formula & system & theory & mask-induced best-focus difference between two pitches [nm] & dense-line contrast of the mask [%] \\
\hline
pyrite-type iridium dioxide & gap: HSE06 & Meep, on r2SCAN & 6.7 & 98.7 \\